C6H18Cl4N2Pt (space group P21/c) by r2SCAN+rVV10 → elastic constant (C44) 8.9 GPa, elastic constant (C55) 7.9 GPa, elastic constant (C66) 7.9 GPa, elastic constant (C15) -2.6 GPa, elastic constant (C25) 1.5 GPa, elastic constant (C35) -1.4 GPa
IrO4Ru (space group Cmmm) by r2SCAN → elastic constant (C44) 127 GPa, elastic constant (C55) 110 GPa, elastic constant (C66) 29.6 GPa